crystal & symmetry & case & functional & mean outward shift of the defect site's first shell of neighbours [Å] & largest shift of a host atom [Å] \\
\hline
NbFe$_{4}$Pd & F$\bar{4}$3m & Fe$_{\mathrm{Pd}}$ (q = 0), 24 atoms per supercell & r²SCAN & -0.018 & 0.024 \\
Ga$_{2}$SbBi & P$\bar{4}$m2 & V$_{\mathrm{Bi}}$ (q = 0), 32 atoms per supercell & r²SCAN & -0.581 & 0.817 \\
KNa$_{2}$AsI$_{6}$ & R3 & K$_{\mathrm{Na}}$ (q = 0) (site 2 of 2), 40 atoms per supercell & r²SCAN & 0.159 & 0.318 \\
HfZr3NbN5 & R3m & neutral N vacancy (site 4 of 5), 30-atom cell & r²SCAN & 0.044 & 0.135 \\
Sr2LaMn2O7 & I4/mmm & neutral O vacancy (site 1 of 3), 48-atom cell & r²SCAN & 0.024 & 0.141 \\
Hf$_{2}$TaNbO$_{8}$ & Cmm2 & V$_{\mathrm{O}}$ (q = 0) (site 3 of 4), 24 atoms per supercell & r²SCAN & -0.144 & 0.319 \\
Sr2AuSb & P4/mmm & neutral Sr vacancy, 32-atom cell & r²SCAN & 0.152 & 0.289 \\
Zr$_{3}$In$_{2}$Al & P4/mmm & Al$_{\mathrm{Zr}}$ (q = 0) (next to 8 In and 4 Zr), 24 atoms per supercell & r²SCAN & -0.007 & 0.038 \\
In$_{4}$AlP$_{4}$Sb & Imm2 & Sb$_{\mathrm{P}}$ (q = 0) (site 4 of 4), 30 atoms per supercell & r²SCAN & 0.189 & 0.198 \\
FeIrO$_{4}$ & I4$_{1}$md & V$_{\mathrm{Fe}}$ (q = 0), 24 atoms per supercell & PBEsol & 0.146 & 0.232 \\
In$_{6}$N$_{5}$As & P3m1 & V$_{\mathrm{In}}$ (q = 0) (site 2 of 6), 36 atoms per supercell & r²SCAN & -0.294 & 2.396 \\
SrAu$_{2}$In & P6$_{3}$/mmc & In$_{\mathrm{Au}}$ (q = 0), 32 atoms per supercell & r²SCAN & 0.026 & 0.377 \\
La$_{2}$Pd$_{3}$AuGa$_{4}$ & P$\bar{4}$m2 & Au$_{\mathrm{La}}$ (q = 0), 30 atoms per supercell & r²SCAN & -0.004 & 0.237 \\
Y$_{3}$NiGa$_{3}$Sn$_{2}$ & P31m & Ga$_{\mathrm{Sn}}$ (q = 0), 27 atoms per supercell & r²SCAN & -0.090 & 0.149 \\
MgZn7S4Se4 & P1 & neutral Zn vacancy (site 4 of 7), 32-atom cell & r²SCAN & -0.089 & 0.160 \\
In6AlP6Sb & R3m & neutral In vacancy (site 3 of 6), 42-atom cell & r²SCAN & -0.687 & 2.455 \\